Computed values

We ran r²SCAN on Al3 Ga1 Ni1 Y1 [Cmcm] and found that its ρλ along the worst axis is 33.1 ×10⁻¹⁶ Ω m².

We ran HISS on As2 Co1 Hf1 Sr1 [I-4m2] and found that its density of states within about 0.2 eV of the Fermi energy is 0.209 states/eV per atom, its DOS spin polarization near EF is 35.68 % and its maximum atom-resolved spin moment is 2.077 Bohr magnetons.

We ran r²SCAN with HSE06 band edges on a Li-on-Ca substitution in ordered Sr0.8Ca0.2O [I4/m] (under the most favorable growth conditions for the defect) (remark: further charges may be stable) and found that its defect formation energy with EF halfway between the VBM and CBM is 0.06 eV.

When Li2 O2 [Cmce] is calculated with r²SCAN + spin-orbit coupling, the VB spin splitting is 0.00 meV, the spin-splitting coefficient αVB is 0.00 eV Å, the conduction-band spin splitting Δc is 0.00 meV and the conduction-band spin-splitting coefficient α is 0.00 eV Å.

We ran r²SCAN+rVV10 on Au1 F6 Ir1 [P-1] (remark: without LO-TO splitting) and found that its highest Γ-point phonon frequency is 609 cm^-1.

When RaBrCl [Pnma] is calculated with r²SCAN, the r2SCAN band gap without spin-orbit coupling is 5.25 eV.

We ran r²SCAN on Ba3 O9 Sc4(02-27) surface [R-3m] (Ba (out of Ba3 O9 Sc4) termination above Ba2Sc4O9 (out of Ba3 O9 Sc4) and Ba3 O9 Sc4) and found that its energy of filled surface states above the top of the valence band is 0.18 eV, its bulk CBM minus lowest unoccupied surface-state energy is 1.16 eV and its isotropic surface stress f (tensile positive) is 1.3 N/m.

We ran PET-OMAD-S+D3(BJ) (machine-learned potential) on chalcopyrite ZnGeSb2 and found that its wavenumber of the lowest-lying optical phonon at the Brillouin zone centre (negative if imaginary) is 46.12 cm^-1.

When Ca3 Li2 Np1 O6 [C2/m] is calculated with r²SCAN, the calculated band-gap energy is 1.6 eV.

We ran r²SCAN on In2 N4 Sn1 Zn1 [Cmc21] and found that its magnetic moment is 0.0 Bohr magnetons per atom.

When ordered Sc0.5In0.5N [Pmc21] is calculated with r²SCAN, the ρ_calc is 5.22 g/cc, the ΔE vs. competing phases is 149 meV atom⁻¹ and the E_coh is 4.99 eV per atom.

We ran HSE06 on LaUZn2Sb2O2 [P4mm] and found that its calculated lowest direct bandgap is 0.73 eV.

When Ag2 Co1 La6 Ni1 [R-3] is calculated with r²SCAN, the Re(ε) at 633 nm is -6.2 and the imaginary permittivity ε″ at 633 nm is 15.

We ran r²SCAN+U on ε-FeO(OH) [Pmn21] (600 K) and found that its a-axis lattice thermal conductivity of a single 100 nm grain is 6.3 W/mK, its lattice contribution to the thermal conductivity along b within one grain of size 100 nm is 3.8 W/mK and its c-axis κph within one 100 nm crystallite is 4.7 W/mK.

We ran r²SCAN+rVV10 with HSE06 band edges on Cl on S's site in GeS2 [P42/nmc] and found that its unpaired electron count at charge +1 is 0.00, its unpaired electron count at charge 0 is 1 and its unpaired electron count at charge -1 is 0.00.

When Nb1 Sn1 Ta1 [I4mm] is calculated with r²SCAN, the Re(ε) at 633 nm is 7.3 and the imaginary permittivity ε″ at 633 nm is 25.